Calculated properties

At the r2SCAN level, BaY₂CrN₄ (space group #63) shows a unit cell volume of 492.2 Å³ and a number of atoms in the cell of 32.

At the LDA level, Ag₃TaS₃Se (space group #160) shows a unit-cell volume (hexagonal axes) of 614.2 Å³ and a number of formula units Z of 3.